DFT results

the study of a defect (r2SCAN, along one configuration coordinate) gives a substitutional copper impurity at the iron site (Cu_{Fe}) in orthorhombic FeTe₂ a FWHM of the defect emission band at 300 K of 0.12 eV.

the study of a defect (r2SCAN, along one configuration coordinate) gives Sc on Zr's site in monoclinic ZrO2 [P21/c] a FWHM of the defect emission band at 300 K of 0.63 eV and a Huang-Rhys factor of the defect of 19.3.